| Formula | Space group | Theory | Result |
|---|---|---|---|
| Ba₄PbBr₁₀ | #87 | PET-OMat-S (machine-learned potential) | conventional cell volume 1152 Å³; number of formula units Z 2; volume per atom 38.39 Å³ |
| Sr₂Pd | #12 | r2SCAN+rVV10 | conventional cell volume 427.6 Å³; number of formula units Z 4 |
| wadeite-type K₂Si₄O₉ | - | r2SCAN meta-GGA | conventional cell volume 360.0 Å³; number of atoms in the cell 30 |
| Hg4CdTe5 | P3m1 | r2SCAN+rVV10 | conventional cell volume (20 atoms) 695.2 Å³; volume per atom 34.76 Å³ |
| In2Al2N3As | Pm | HSE12s | conventional cell volume 120.7 Å³; number of formula units Z 1; volume per atom 15.09 Å³ |
| LiHfRhPb | #216 | rMS-RPBEl | conventional cell volume (16 atoms) 273.6 Å³ |
| Co2Au2In3Al3 | Pm | DFT-LDA | conventional cell volume 169.4 Å³; number of formula units Z 1 |
| Cd₃SnSe₄ | #221 | MS-PBEl | conventional cell volume 192.8 Å³; number of atoms in the cell 8 |